DFT results

When trigonal RbMgBiBr6 (space group P312, #149) is calculated with r2SCAN0, the unit-cell volume (9 atoms) is 337.5 Å³.
We ran PBE+U on monoclinic FeCo3Ge2O8 (space group C2/m, #12) and found that its unit cell volume is 611.0 Å³ and its number of formula units Z is 4.
We ran rev-vdW-DF2 on hexagonal BP (space group P63/mmc, #194) and found that its unit cell volume is 63.37 Å³ and its number of atoms in the cell is 4.
We ran HSE06 on monoclinic VAu5 (space group P2/m, #10) and found that its conventional cell volume is 104.6 Å³ and its number of atoms in the cell is 6.
We ran r2SCAN on Au4Si (space group I-42m) and found that its unit cell volume (Z = 2) is 180.2 Å³ and its volume per atom is 18.02 Å³.
We ran r2SCAN on tetragonal LaMg6Ga2 (space group P4/mmm, #123) and found that its volume of the conventional unit cell (9 atoms) is 204.9 Å³.
We ran PBE on K3YF6 (space group P21/c) and found that its cell volume (20 atoms) is 390.0 Å³.
When trigonal ScTi3Bi2P2 (space group P3m1, #156) is calculated with PBEsol, the conventional cell volume (8 atoms) is 152.5 Å³.